Calculated properties

* a-Sn₀.₅₃Zn₀.₃In₀.₁₇O₁.₆₁: DFT (r2SCAN) (remark: a learned potential made the glass) static dielectric constant 15.8
* a-As₀.₁₃Se₀.₅₆S₀.₃₁: DFT (r2SCAN) (remark: a learned potential made the glass) static dielectric constant 7.127
* a-Ta₀.₃₆Al₀.₃₅Hf₀.₂₉O₂.₀₀₅: DFT (r2SCAN) (remark: a learned potential made the glass) static dielectric constant 14.3
* a-Si₀.₅₂Sr₀.₃₅Ca₀.₁₃O₁.₅₂: DFT (r2SCAN) (remark: a learned potential made the glass) static dielectric constant 8.482
* a-Ta₀.₅₇Zr₀.₄₃O₂.₂₈₅: DFT (r2SCAN) (remark: a learned potential made the glass) static dielectric constant 22.5
* amorphous Ge23Te44Se33: r2SCAN+rVV10 (remark: a learned potential made the glass) static dielectric constant 17.4
* a-Hf₀.₆₆Ba₀.₂₃Zr₀.₁₁O₁.₇₇: DFT (r2SCAN) (remark: a learned potential made the glass) static dielectric constant 17.561
* a-Zn₀.₇₂In₀.₂₈O₁.₁₄: DFT (r2SCAN) (remark: a learned potential made the glass) static dielectric constant 13.992